With r²SCAN+rVV10, we obtain for a (1 0 -1)-oriented surface of KCOF3 (P2_1/c, #14) a surface energy of 0.27 J/m².

With r2SCAN, we obtain for a (1 3 0)-oriented surface of SmAu4Si2 (Cmmm, #65) a surface energy of 1.05 J/m².

With r2SCAN, we obtain for a (1 1 0)-oriented surface of AlTaO4 (C2/m, #12) a surface energy of 1.07 J/m².

Calculations on a (10-13)-oriented surface of LiWN2 (P6_3/mmc, #194) with r2SCAN yield a surface energy of 1.12 J/m².

With r2SCAN, we obtain for a (0 1 0)-oriented surface of KCuZrSe3 (Cmcm, #63) (outermost layer half a plane of K, subsurface 2 Se) a surface energy of 0.30 J/m².

With r2SCAN, we obtain for a (1 1 0)-oriented surface of Sr2MgTaO5F (Cm, #8) a surface energy of 1.20 J/m².

Calculations on the (110) surface of Ca3TeO6 (P21/c) with r2SCAN yield a surface energy of 1.33 J/m².

Calculations on a (10-10)-oriented surface of Cu2Si (P-62m, #189) (thickness t = 15.9 Å) with HISS (remark: doubtful: it includes the strain energy of another functional's geometry) yield a surface energy of 1.20 J/m².

With TM, we obtain for the (100) surface of Sr2ZnNAs (P21/m) (13.0 Å film) (remark: doubtful: it includes the strain energy of another functional's geometry) a surface energy of 0.69 J/m².

With r2SCAN, we obtain for a (1 1 0)-oriented surface of Pt2AuAl (P4/mbm, #127) (remark: perhaps lowered by a distortion) a surface energy of 1.66 J/m².

Calculations on the (010) surface of PtPd5GeSi2 (Amm2) (5.6 Å film) with PBEsol yield a surface energy of 1.76 J/m².

With r2SCAN, we obtain for a (1 0 2)-oriented surface of MnAl2CrN4 (I-4, #82) (remark: may be polar) a surface energy of 1.99 J/m².

Calculations on a (0 2 1)-oriented surface of ScSe5 (Cmcm, #63) (outermost layer half a plane of Se, subsurface Se) with r²SCAN+rVV10 yield a surface energy of 0.33 J/m².

With r2SCAN, we obtain for a (1 3 0)-oriented surface of Mo6Co5Si7 (Cmcm, #63) (without spin polarization) a surface energy of 2.42 J/m².

Calculations on a (2 0 -1)-oriented surface of Ta12O29 (C2/m, #12) (outermost layer O (out of TaO), subsurface Ta (out of TaO2), 2 O (out of TaO2), Ta (out of TaO) and 2 O) with r2SCAN yield a surface energy of 0.91 J/m².

Calculations on a (0 1 0)-oriented surface of TiPd3Al (Cmcm, #63) (outermost layer 2 Pd, subsurface TiAl) with r2SCAN yield a surface energy of 1.72 J/m².

With r2SCAN, we obtain for a (2 2 1)-oriented surface of Fe3Co (P4/mmm, #123) a surface energy of 2.80 J/m².

Calculations on a (0 1 0)-oriented surface of Ba5SnS6 (C2/m, #12) (thickness t = 19.9 Å) with LDA (remark: doubtful: it includes the strain energy of another functional's geometry) yield a surface energy of 0.72 J/m².

Calculations on a (0 1 0)-oriented surface of Al2Te2S (Cc, #9) with r²SCAN+rVV10 yield a surface energy of 0.47 J/m².

Calculations on a (1 1 0)-oriented surface of HfTaRe2 (Fm-3m, #225) with r2SCAN yield a surface energy of 3.10 J/m².

Calculations on a (2 1 0)-oriented surface of cubic perovskite CsCdF3 (Pm-3m, #221) (outermost layer half a plane of CsF, subsurface CdF2) with r2SCAN yield a surface energy of 0.58 J/m².

With r2SCAN, we obtain for a (0001)-oriented surface of V2Ru3In (P-3m1, #164) a surface energy of 1.75 J/m².

Calculations on the (001) surface of SiS2 (P-4m2) with r²SCAN+rVV10 yield a surface energy of 0.14 J/m².

Calculations on the (101) surface of Rb2TeO2F4 (I4/m) (5.1 Å film) with PBEsol yield a surface energy of 0.10 J/m².